{"formula": "trigonal Ca3LaSi8", "sg": "P-3m1, trigonal", "xc": "r2SCAN", "conventional cell volume [Å³]": 255.7, "number of formula units Z": 1}